{"formula": "SnLa3LiTe3", "sg": "No. 11", "xc": "r²SCAN+rVV10", "cell volume V [Å³]": 533.3, "number of atoms in the cell": 16, "volume per atom [Å³]": 33.33}
{"formula": "CoSc3", "sg": "No. 62", "xc": "DFT (r2SCAN)", "unit cell volume (32 atoms) [Å³]": 651.2}
{"formula": "BaSrIrNiO6", "sg": "F-43m", "xc": "MACE-MPA-0 (machine-learned potential)", "unit cell volume (Z = 4) [Å³]": 526.9, "volume per atom [Å³]": 13.17}
{"formula": "NpAgK2Cl8", "sg": "No. 10", "xc": "r²SCAN+rVV10", "conventional cell volume (Z = 1) [Å³]": 360.0, "volume per atom [Å³]": 30.00}
{"formula": "molybdic anhydride", "sg": "No. 167", "xc": "DFT (PBEsol)", "unit cell volume (hexagonal axes, 24 atoms) [Å³]": 312.7}
{"formula": "OsB", "sg": "P-6m2", "xc": "DFT (r2SCAN)", "unit-cell volume (2 atoms) [Å³]": 20.62, "volume per atom [Å³]": 10.31}
{"formula": "PdPtI4", "sg": "Pc", "xc": "MACE-MPA-0 (machine-learned potential)", "unit cell volume [Å³]": 431.8, "number of formula units Z": 2}
{"formula": "Mg5In2Ga4O24P4", "sg": "No. 12", "xc": "DFT (r2SCAN)", "unit cell volume (78 atoms) [Å³]": 825.2}
{"formula": "In10N2As5PSb2", "sg": "No. 6", "xc": "PET-OMAD-S (machine-learned potential)", "cell volume V [Å³]": 526.1, "number of formula units Z": 1}
{"formula": "GeSi4C5", "sg": "R3m", "xc": "GFN1-xTB (tight binding)", "volume of the unit cell (hexagonal axes, 30 atoms) [Å³]": 344.4}
{"formula": "orpiment (arsenious sulfide)", "sg": "No. 14", "xc": "optB88-vdW", "unit cell volume [Å³]": 475.2, "number of atoms in the cell": 20, "volume per atom [Å³]": 23.76}
{"formula": "PbSnGe2", "sg": "No. 115", "xc": "PW91", "cell volume [Å³]": 128.7, "number of formula units Z": 1}
{"formula": "SmRh6InB2", "sg": "Fm-3m", "xc": "DFT (r2SCAN)", "unit cell volume [Å³]": 575.6, "number of atoms in the cell": 40}
{"formula": "TiTlKO3", "sg": "No. 15", "xc": "DFT (r2SCAN)", "unit cell volume (24 atoms) [Å³]": 415.9, "volume per atom [Å³]": 17.33}
{"formula": "Ir3Rb2CsSe6", "sg": "No. 8", "xc": "MACE-MPA-0 (machine-learned potential)", "unit cell volume [Å³]": 610.0, "number of formula units Z": 2}
{"formula": "TiZr3N4", "sg": "No. 221", "xc": "DFT (PBEsol)", "cell volume V [Å³]": 90.35, "number of atoms in the cell": 8}